DFT results

Compound & Symmetry & System & Theory & Remark & Result & expt. \\
\hline
Ccce AuSn4(010) on C2/m TaAs2(20-1) & - & - & r2SCAN+rVV10 & - & work of separation 1.27 J m-2; smallest cross-interface atomic separation 2.64 Å; work function difference (AuSn$_{4}$ minus TaAs$_{2}$) -0.68 eV & - \\
Ti3Mo2 & R-3m & +1% biaxial strain in the (0001) plane & EAM (force field) & - & lowest zone-center optical phonon frequency (negative if imaginary) 171.3 cm^-1 & - \\
α-nitrogen & Pa$\bar{3}$, #205 & at 2 gigapascals & HSE06+D3 & doubtful: the result may have an error that comes from the set-up or the analysis & lowest zone-center optical phonon frequency (negative if imaginary) -26.30 cm^-1 & - \\
CuPt-ordered Ga$_{0.5}$Al$_{0.5}$As & - & - & DFT (r2SCAN) & - & electron band mass 0.10 m_0 & - \\
Os$_{4}$NdB$_{4}$ & P4$_{2}$/n, #86 & - & DFT (r2SCAN) & - & enthalpy of formation -0.43 eV/atom & - \\
Ta8Si & I4/mmm & - & hybrid DFT (HSE06) & - & enthalpy of formation -0.13 eV/atom & - \\
A15 AuTi$_{3}$ & - & - & AM05 & - & calculated band-gap energy 0.00 eV & band gap 0 eV (A15, a metal, no gap) \\
Rh$_{7}$Mg$_{4}$Sb$_{6}$ & Im$\bar{3}$m, #229 & - & DFT (r2SCAN) & - & N(E$_{F}$) including spin-orbit coupling 0.27 per eV per atom & - \\
Gd3ScO & Pm-3m & - & DFT (r2SCAN) & - & optical dielectric constant (real part, 633 nm) -4.3; dielectric loss factor ε″ at 633 nm wavelength 17 & - \\
ordered CuIn$_{0.5}$Ga$_{0.5}$O$_{2}$ & C2/m, #12 & - & r2SCAN-L & doubtful & directional harmonic mean hole mass ⟨1/m$_{h}$*⟩⁻¹ 3.082 m_0 & - \\
MgCu$_{2}$SiS$_{4}$ & I$\bar{4}$2m, #121 & at 300 kelvin & DFT (r2SCAN) & - & κ$_{L}$ along a 6.4 W m-1 K-1; lattice thermal conductivity along the b axis 6.4 W m-1 K-1; lattice thermal conductivity along the c axis 4.8 W m-1 K-1 & - \\
Ni$_{3}$Cd$_{2}$Si & R$\bar{3}$m, #166 & - & DFT (LDA) & - & DOS within ~0.2 eV of E$_{F}$ 0.405 states/eV per atom & - \\